DFT results

PbZrS3 [Pnma]
functional: r2SCAN meta-GGA
heat capacity at 50 K and constant volume: 38.0 J/(mol K)
heat capacity at 100 K and constant volume: 73.5 J/(mol K)
heat capacity at 200 K and constant volume: 106.0 J/(mol K)
heat capacity at 298 K and constant volume: 115.5 J/(mol K)
heat capacity at 600 K and constant volume: 122.5 J/(mol K)
heat capacity at 1000 K and constant volume: 124.0 J/(mol K)

Cu2ZrSc [Pm]
functional: r2SCAN meta-GGA
convex hull distance ΔE_hull: 29 meV atom⁻¹
cohesive energy per atom: 4.56 eV atom⁻¹
density of states at the Fermi level: 0.56 per eV per atom
band value of the electronic specific heat coefficient: 5.28 mJ/(mol K²)
density: 6.30 g/cm3

Fe3Ta2Zr [P4/mmm]
functional: PBEsol+DMFT
Sommerfeld coefficient: 36.588 mJ/(mol K²)

TaSiTe [P4/nmm]
functional: r2SCAN+rVV10
convex hull distance ΔE_hull: 57 meV atom⁻¹
cohesive energy per atom: 5.65 eV atom⁻¹
density of states at the Fermi level: 0.39 per eV per atom
band value of the electronic specific heat coefficient: 2.73 mJ/(mol K²)
density: 8.88 g/cm3
E_form (SOC): -0.424 eV atom⁻¹